Calculated properties

Formula, Space group, Case, Theory, Remark, Result
C13H18N2O, P21, -, r2SCAN+rVV10, -, nearest-neighbour H–N distance 1.02 angstrom; nearest-neighbour C–H distance 1.08 angstrom; nearest-neighbour C–O distance 1.24 angstrom; nearest-neighbour C–N distance 1.34 angstrom; minimum C–C interatomic distance 1.39 angstrom
RbGeAs, P3m1, -, PBEsol, -, formation energy -0.28 eV per atom
Pd₁₂Hf₂TiSc, #139, uniaxial strain ∥ [100]: -0.5%, SOGGA, -, average volume per atom 14.9 Å^3/atom
GaRhRuNb, #216, -, r²SCAN, -, bare Drude plasma energy 2.92 eV; energy of the lowest-lying plasmon 15.54 eV; solar absorptance of an opaque sample 49 %; T_lum (film thickness 10 nm) 17 %; average interband ε₂ between 800 and 2500 nm 19
Li2O, Pnma, C on O's site, "the study of a defect (r2SCAN, along one configuration coordinate)", -, full width at half-maximum (FWHM) of the defect-related PL band at 300 K 0.73 eV; defect electron-phonon coupling strength (Huang-Rhys S) 15.5
monoclinic ZrO₂, -, "O-site F, Wyckoff 4e, x = 0.43, y = 0.17, z = 0.66", r2SCAN with HSE06 band edges, further charges may be stable, zero-phonon transition energy for hole capture by the q = 0 defect 4.80 eV; E_rel (h⁺ capture at q = 0) 0.70 eV; average phonon energy for hole capture in charge state 0 69 meV; lower-bound estimate of the Huang–Rhys parameter S for hole trapping in charge state 0 10.1; classical barrier height Eb for nonradiative h⁺ capture at q = 0 5.98 eV; emission peak energy for radiative hole capture in charge state 0 4.10 eV
GaNiMg₂O₆, #146, under biaxial strain of -0.5% in the (0001) plane, r²SCAN, -, average volume per atom 9.5 Å^3/atom
GaAlB₂O₆(101̄4), #148, "terminated by 2 O, with GaAlB₂O₂ beneath", r²SCAN, -, Δz of surface O (positive away from the slab center) -0.01 angstrom
Zn₂BaSb₂, #62, "neutral vacancy on the Zn sublattice, 4c site (0.1, 0.25, 0.45), under Zn-rich conditions", r2SCAN+rVV10, -, unrelaxed E_form 0.71 eV
TiFeO₃, #9, -, r2SCAN+U, -, magnetic moment per atom 0.00 Bohr magnetons per atom
Mn₂YGeSi, #107, -, HSE06, doubtful; without LO-TO splitting, maximum zone-center phonon frequency (no LO-TO splitting) 371 cm^-1
MgGa2, P6/mmm, -, PBEsol, -, lowest zone-center optical phonon frequency (negative if imaginary) 63.01 cm^-1